{"formula": "hafnium diphosphide", "sg": "Pnma, orthorhombic", "xc": "DFT (r2SCAN)", "elastic stiffness C11 [GPa]": 241, "elastic stiffness C12 [GPa]": 75.2, "elastic stiffness C13 [GPa]": 74.3, "elastic stiffness C22 [GPa]": 247, "elastic stiffness C23 [GPa]": 72.8, "elastic stiffness C33 [GPa]": 302}
{"formula": "TlBS3", "sg": "P2_1/c, monoclinic", "xc": "hybrid DFT (HSE06)", "calculated bandgap energy [eV]": 2.58}
{"formula": "SiH8", "sg": "I-4m2, tetragonal", "case": "pressure: 1 GPa", "xc": "vdW-DF-C09", "remark": "doubtful", "electron band mass [m_e]": 0.69}
{"formula": "SnGeO4", "sg": "Cmmm", "xc": "DFT (r2SCAN)", "bulk modulus [GPa]": 229}